1. cubic RbBr(110) on an orthorhombic CaZrO3(001) substrate: r²SCAN+rVV10 with HSE06 band edges hole barrier from RbBr into CaZrO3 -0.304 eV, electron barrier from CaZrO3 into RbBr -0.577 eV
2. P4/nmm PrOI(001) on C2/m Ga2O3(100): r²SCAN+rVV10 with HSE06 band edges (remark: 4f levels left out) hole barrier from PrOI into Ga2O3 0.996 eV, electron barrier from Ga2O3 into PrOI 1.15 eV
3. P42/mnm MgF2(110) on Pnma YCuS2(100): r²SCAN+rVV10 with HSE06 band edges hole barrier from MgF2 into YCuS2 -5.40 eV, electron barrier from YCuS2 into MgF2 1.58 eV
4. orthorhombic P(010) on an orthorhombic MoO3(100) substrate: r²SCAN+rVV10 with HSE06 band edges hole barrier from P into MoO3 3.03 eV, electron barrier from MoO3 into P 0.21 eV
5. hexagonal ZnO(0001)A on a hexagonal WSe2(0001) substrate: r²SCAN+rVV10 with HSE06 band edges hole barrier from ZnO into WSe2 -0.591 eV, electron barrier from WSe2 into ZnO 0.515 eV
6. tetragonal Pb2ZrTiO6(110) [perovskite (100)] on a trigonal Te(10-10) substrate: r²SCAN+rVV10 with HSE06 band edges hole barrier from Pb2ZrTiO6 into Te -1.30 eV
7. monoclinic Ga2O3(100) on a tetragonal SnO2(101) substrate: r²SCAN+rVV10 with dielectric-dependent hybrid r²SCAN band edges (remark: this method missed its lab check) hole barrier from Ga2O3 into SnO2 -0.06 eV
8. Cmcm BaZnOS(010) on Amm2 BaTiO3(100): r²SCAN+rVV10 with HSE06 band edges hole barrier from BaZnOS into BaTiO3 0.86 eV, electron barrier from BaTiO3 into BaZnOS 0.73 eV
9. tetragonal MgF2(100) on a rock-salt MgO(100) substrate: r²SCAN+rVV10 with HSE06 band edges hole barrier from MgF2 into MgO -4.87 eV, electron barrier from MgO into MgF2 -1.93 eV
10. P212121 BaGeO3(001) on I4/mmm Ba2ZrO4(001): r²SCAN+rVV10 with HSE06 band edges hole barrier from BaGeO3 into Ba2ZrO4 -1.58 eV, electron barrier from Ba2ZrO4 into BaGeO3 -0.690 eV
11. tetragonal Pb2ZrTiO6(110) [perovskite (100)] on a tetragonal LaOF(001) substrate: r²SCAN+rVV10 with HSE06 band edges hole barrier from Pb2ZrTiO6 into LaOF 0.12 eV
12. P63/mmc InGaO3(11-20) on F-43m CdS(110): r²SCAN+rVV10 with HSE06 band edges hole barrier from InGaO3 into CdS -1.31 eV, electron barrier from CdS into InGaO3 -0.12 eV
13. trigonal SrMg2As2(0001) on an orthorhombic Na2S5(110) substrate: r²SCAN+rVV10 with HSE06 band edges hole barrier from SrMg2As2 into Na2S5 1.40 eV, electron barrier from Na2S5 into SrMg2As2 0.48 eV
14. monoclinic AlGa3N4(010) [wurtzite (11-20)] on a wurtzite-derived Zn2PN3(100) substrate: r²SCAN+rVV10 with HSE06 band edges hole barrier from AlGa3N4 into Zn2PN3 0.411 eV, electron barrier from Zn2PN3 into AlGa3N4 -0.0688 eV
15. P42/nmc ZrO2(001) on P4/nmm LaCuOS(001): r²SCAN+rVV10 with HSE06 band edges hole barrier from ZrO2 into LaCuOS -4.36 eV, electron barrier from LaCuOS into ZrO2 -1.53 eV
16. rhombohedral YOF(0001) on a rock-salt NaH(100) substrate: r²SCAN+rVV10 with HSE06 band edges hole barrier from YOF into NaH -1.84 eV, electron barrier from NaH into YOF -0.07 eV
17. cubic BaS(100) on an orthorhombic GeS(100) substrate: r²SCAN+rVV10 with HSE06 band edges hole barrier from BaS into GeS -0.916 eV, electron barrier from GeS into BaS 0.461 eV
18. Cmce Bi2TeO6(010) on F-43m ZnS(100): r²SCAN+rVV10 with HSE06 band edges hole barrier from Bi2TeO6 into ZnS -1.71 eV, electron barrier from ZnS into Bi2TeO6 -2.15 eV
19. orthorhombic SrSnO3(010) on an orthorhombic PbZrO3(001) substrate: r²SCAN+rVV10 with HSE06 band edges hole barrier from SrSnO3 into PbZrO3 -0.996 eV, electron barrier from PbZrO3 into SrSnO3 -0.956 eV
20. P3121 AlAsO4(0001) on P-3m1 ZrS2(0001): r²SCAN+rVV10 with HSE06 band edges hole barrier from AlAsO4 into ZrS2 -1.64 eV, electron barrier from ZrS2 into AlAsO4 2.92 eV
21. Pbam Pb3O4(110) on Fd-3m Si(111): r²SCAN+rVV10 with HSE06 band edges hole barrier from Pb3O4 into Si -0.909 eV
22. I-43d Bi4Ge3O12(110) on R-3c LaAlO3(11-20): r²SCAN+rVV10 with HSE06 band edges hole barrier from Bi4Ge3O12 into LaAlO3 -0.922 eV, electron barrier from LaAlO3 into Bi4Ge3O12 -1.58 eV
23. monoclinic LuNbO4(110) on a hexagonal AlN(10-10) substrate: r²SCAN+rVV10 with HSE06 band edges hole barrier from LuNbO4 into AlN -1.21 eV, electron barrier from AlN into LuNbO4 -1.65 eV
24. scheelite CaWO4(001) on a rhombohedral BaTiF6(10-10) substrate: r²SCAN+rVV10 with HSE06 band edges hole barrier from CaWO4 into BaTiF6 2.16 eV, electron barrier from BaTiF6 into CaWO4 1.10 eV